DFT results

DFT-r2SCAN gives the (10-14) surface plane of rhombohedral Sr2RhRuO6 (R-3, rhombohedral) (terminated by a half-occupied layer of O, with a half-occupied layer of O and Sr2RhRuO2 beneath) a local magnetic moment of the topmost Ru atoms of 1.12 μ_B.

DFT (LDA) gives substitutional antimony on the lead site in pyrite-type PbO2 (Pa-3, cubic) (1 in 8) a calculated HOMO-LUMO energy gap ΔE_HL of 0.000 eV.

r2SCAN+rVV10 shifted to the HSE06 gap predicts that NaLi3Pa2Te6 (C2/m) has a calculated absorption edge offset above E_g of 0.06 eV, an absorption threshold for vertical transitions at α = 10 μm⁻¹ of 2.93 eV, a direct absorption coefficient at 589 nm of 0.63 per μm and a η_max of an ideal 0.5 μm thick solar cell (direct transitions only) of 25.0 %.

DFT-r2SCAN predicts that monoclinic BaSrBi2O6 (P21, monoclinic) has a m_n* at 18° to the bc-plane normal of 0.32 mₑ, an effective electron mass in the b direction of 0.47 mₑ and an electron effective mass at 18° from the c axis of 0.48 mₑ.

DFT-r2SCAN predicts that orthorhombic Zr2Co3 (Cmce, orthorhombic) has an intraband plasma frequency of 2.07 eV, an rms Fermi velocity ⟨v_F²⟩^(1/2) of 1.92 ×10⁵ m/s, a resistivity–mean free path product (ρλ) of 24.0 ×10⁻¹⁶ Ω m², a minimum plasma frequency of 1.64 eV, a maximum plasma energy ħω_p of 2.60 eV and a ρ_0λ along the best axis of 16.2 ×10⁻¹⁶ Ω m².

DFT-r2SCAN predicts that monoclinic ThTi2O6 (C2/c, monoclinic) has a ΔE(VB1–VB2) of 0.01 eV.

DFT-HSE06 predicts that tetragonal Tl2BiCuCl6 (I4mm, tetragonal) has a calculated E_g^dir of 2.81 eV, a calculated E_g (with SOC) of 1.54 eV and a calculated direct gap E_g,dir with spin-orbit coupling included of 2.11 eV.

DFT-PBEsol gives cubic ScLaZnIn (F-43m, cubic) (remark: without LO-TO splitting) a highest optical phonon frequency at Γ of 161 cm^-1.

DFT-r2SCAN gives tetragonal Ca5Zn (P4/mmm, tetragonal) an intensity reflection coefficient at 450 nm of 51 %, an intensity reflection coefficient at 550 nm of 75 %, an intensity reflection coefficient at 633 nm of 77 % and an intensity reflection coefficient at 650 nm of 77 %.

DFT-r2SCAN predicts that tetragonal BaLa4Cu5O12 (P4/m, tetragonal) has a distance between the nearest copper and oxygen atoms of 1.90 Å, a distance between the nearest lanthanum and oxygen atoms of 2.43 Å and a distance between the nearest barium and oxygen atoms of 2.93 Å.

DFT-r2SCAN gives zircon-type TbVO4 a magnitude of e²qQ/h at the O site of 1.20 MHz and a highest NQR transition frequency for O of 0.334 MHz.

DFT-r2SCAN gives tetragonal Ti2Rh4Ni2B (I4/mmm, tetragonal) a ΔE_f of -0.66 eV/atom.